Calculated properties

Na2AgPS4 [Pmn2_1]; r2SCAN shifted to the HSE06 gap; long-wavelength index of refraction 2.18; clamped-ion dielectric permittivity ε(∞) 4.73; index of refraction at 589 nm 2.28; optical birefringence (λ → ∞) 0.078; refractive-index anisotropy at 589 nm 0.107; νd 15
ThV2O6(SeO3) [Pbcm]; r2SCAN shifted to the HSE06 gap; long-wavelength index of refraction 2.11; clamped-ion dielectric permittivity ε(∞) 4.47; index of refraction at 589 nm 2.18; optical birefringence (λ → ∞) 0.095; refractive-index anisotropy at 589 nm 0.102; νd 21
CuNbF6 [P-31c]; r2SCAN shifted to the HSE06 gap; long-wavelength index of refraction 2.11; clamped-ion dielectric permittivity ε(∞) 4.46; index of refraction at 589 nm 4.28; optical birefringence (λ → ∞) 0.148; refractive-index anisotropy at 589 nm 1.334; threshold energy for direct absorption of 1 per micrometer 1.96 eV
Ca2NF (calcium nitride fluoride) [Fd-3m]; r2SCAN shifted to the HSE06 gap; long-wavelength index of refraction 2.00; clamped-ion dielectric permittivity ε(∞) 4.02; index of refraction at 589 nm 2.10; νd 13; threshold energy for direct absorption of 1 per micrometer 3.04 eV; calculated absorption onset relative to the band gap 0.04 eV
Tb3O2(SeO3)2Cl [Pnma]; r2SCAN shifted to the HSE06 gap; long-wavelength index of refraction 1.87; clamped-ion dielectric permittivity ε(∞) 3.51; index of refraction at 589 nm 1.90; optical birefringence (λ → ∞) 0.049; refractive-index anisotropy at 589 nm 0.053; νd 43
EuSbF8 [P2_1/m]; r2SCAN shifted to the HSE06 gap; long-wavelength index of refraction 1.46; clamped-ion dielectric permittivity ε(∞) 2.13; index of refraction at 589 nm 1.47; optical birefringence (λ → ∞) 0.039; refractive-index anisotropy at 589 nm 0.043; νd 88
MnTi2SbO8 [Cmmm]; r2SCAN+U shifted to the HSE06 gap; long-wavelength index of refraction 2.22; clamped-ion dielectric permittivity ε(∞) 4.91; index of refraction at 589 nm 2.30; optical birefringence (λ → ∞) 0.216; refractive-index anisotropy at 589 nm 0.236; threshold energy for direct absorption of 1 per micrometer 2.83 eV
NaYPaS4 [Imma]; r2SCAN+rVV10 shifted to the HSE06 gap; long-wavelength index of refraction 2.16; clamped-ion dielectric permittivity ε(∞) 4.67; index of refraction at 589 nm 2.25; optical birefringence (λ → ∞) 0.063; refractive-index anisotropy at 589 nm 0.336; threshold energy for direct absorption of 1 per micrometer 1.79 eV
LiBiMgO4 [Imma]; r2SCAN shifted to the HSE06 gap; long-wavelength index of refraction 1.96; clamped-ion dielectric permittivity ε(∞) 3.86; index of refraction at 589 nm 2.05; optical birefringence (λ → ∞) 0.168; refractive-index anisotropy at 589 nm 0.181; threshold energy for direct absorption of 1 per micrometer 2.76 eV
monoclinic double perovskite Sr2SmNbO6; r2SCAN shifted to the HSE06 gap; long-wavelength index of refraction 2.01; clamped-ion dielectric permittivity ε(∞) 4.05; index of refraction at 589 nm 2.06; optical birefringence (λ → ∞) 0.012; refractive-index anisotropy at 589 nm 0.013; νd 31
Sc2CBr2 [P-3m1]; r2SCAN+rVV10 shifted to the HSE06 gap; long-wavelength index of refraction 2.67; clamped-ion dielectric permittivity ε(∞) 7.11; index of refraction at 589 nm 3.52; optical birefringence (λ → ∞) 0.260; refractive-index anisotropy at 589 nm 1.102; threshold energy for direct absorption of 1 per micrometer 2.01 eV
CsNaPuF6 [P-31c]; r2SCAN shifted to the HSE06 gap; long-wavelength index of refraction 1.41; clamped-ion dielectric permittivity ε(∞) 1.98; index of refraction at 589 nm 1.42; optical birefringence (λ → ∞) 0.024; refractive-index anisotropy at 589 nm 0.026; νd 74
SrSc2O4 [Pnma]; r2SCAN shifted to the HSE06 gap; long-wavelength index of refraction 1.97; clamped-ion dielectric permittivity ε(∞) 3.88; index of refraction at 589 nm 2.01; optical birefringence (λ → ∞) 0.046; refractive-index anisotropy at 589 nm 0.049; νd 41
YMnInS3 [Pnma]; r2SCAN+rVV10 shifted to the HSE06 gap; long-wavelength index of refraction 2.61; clamped-ion dielectric permittivity ε(∞) 6.81; index of refraction at 589 nm 2.89; optical birefringence (λ → ∞) 0.025; refractive-index anisotropy at 589 nm 0.027; threshold energy for direct absorption of 1 per micrometer 2.56 eV
Na3PaCl7 [Cm]; r2SCAN+rVV10 shifted to the HSE06 gap; long-wavelength index of refraction 1.67; clamped-ion dielectric permittivity ε(∞) 2.78; index of refraction at 589 nm 1.69; optical birefringence (λ → ∞) 0.018; refractive-index anisotropy at 589 nm 0.021; νd 44
C2H5N3NaO4PS [P-1]; r2SCAN+rVV10 shifted to the HSE06 gap; long-wavelength index of refraction 1.69; clamped-ion dielectric permittivity ε(∞) 2.86; index of refraction at 589 nm 1.72; optical birefringence (λ → ∞) 0.242; refractive-index anisotropy at 589 nm 0.260; νd 39
K2Cu2TeO6 [C2/m]; r2SCAN shifted to the HSE06 gap; long-wavelength index of refraction 1.81; clamped-ion dielectric permittivity ε(∞) 3.29; index of refraction at 589 nm 1.86; optical birefringence (λ → ∞) 0.251; refractive-index anisotropy at 589 nm 0.304; νd 23
cubic dimagnesium germanide; r2SCAN shifted to the HSE06 gap; long-wavelength index of refraction 3.62; clamped-ion dielectric permittivity ε(∞) 13.1; index of refraction at 589 nm 4.75; threshold energy for direct absorption of 1 per micrometer 1.84 eV; calculated absorption onset relative to the band gap 1.33 eV; threshold energy for direct absorption of 10 per micrometer 2.40 eV; vs observed: refractive index = 3.9 (at 550 nm, approximate value), electronic permittivity = 13.9
In2NpCl4F2 [C2/m]; r2SCAN+rVV10 shifted to the HSE06 gap; long-wavelength index of refraction 2.01; clamped-ion dielectric permittivity ε(∞) 4.03; index of refraction at 589 nm 2.10; optical birefringence (λ → ∞) 0.156; refractive-index anisotropy at 589 nm 0.184; threshold energy for direct absorption of 1 per micrometer 2.78 eV
CuFeCrO4 [P4_122]; r2SCAN+U shifted to the HSE06 gap; long-wavelength index of refraction 2.48; clamped-ion dielectric permittivity ε(∞) 6.17; index of refraction at 589 nm 3.06; optical birefringence (λ → ∞) 0.089; refractive-index anisotropy at 589 nm 0.151; threshold energy for direct absorption of 1 per micrometer 2.28 eV
C4N4Te [P2_12_12_1]; r2SCAN+rVV10 shifted to the HSE06 gap; long-wavelength index of refraction 2.15; clamped-ion dielectric permittivity ε(∞) 4.64; index of refraction at 589 nm 2.42; optical birefringence (λ → ∞) 0.354; refractive-index anisotropy at 589 nm 0.450; threshold energy for direct absorption of 1 per micrometer 2.27 eV
KZnScCl6 [P-31c]; r2SCAN+rVV10 shifted to the HSE06 gap; long-wavelength index of refraction 1.73; clamped-ion dielectric permittivity ε(∞) 2.98; index of refraction at 589 nm 1.76; optical birefringence (λ → ∞) 0.025; refractive-index anisotropy at 589 nm 0.029; νd 35
trirutile LiFe2F6 [P4_2nm]; r2SCAN+U shifted to the HSE06 gap; long-wavelength index of refraction 1.60; clamped-ion dielectric permittivity ε(∞) 2.55; index of refraction at 589 nm 1.60; optical birefringence (λ → ∞) 0.061; refractive-index anisotropy at 589 nm 0.038; threshold energy for direct absorption of 1 per micrometer 1.58 eV
SrHF (strontium hydride fluoride) [Pnma]; r2SCAN shifted to the HSE06 gap; long-wavelength index of refraction 1.61; clamped-ion dielectric permittivity ε(∞) 2.59; index of refraction at 589 nm 1.64; optical birefringence (λ → ∞) 0.020; refractive-index anisotropy at 589 nm 0.024; νd 35